First-principles data

Calculations on BaSn2O3 (C2) with r2SCAN meta-GGA yield a bulk modulus of 40 GPa.
With r2SCAN meta-GGA, we obtain for Cd2SeTe (Pmn21) a lowest optical phonon at the zone centre (negative if imaginary) of 33.28 cm⁻¹, a mean lattice thermal conductivity at 300 K of 4.521 W/(m K) and a mean lattice thermal conductivity at 300 K with a single isotope of each element of 4.566 W/(m K).